MoAu₅ (C2/m, No. 12) / DFT-PBEsol / unit cell volume: 200.6 Å³ / number of atoms in the cell: 12 / volume per atom: 16.72 Å³
MnIr₂ (Cmcm, No. 63) / DFT-r2SCAN / unit cell volume (12 atoms): 165.7 Å³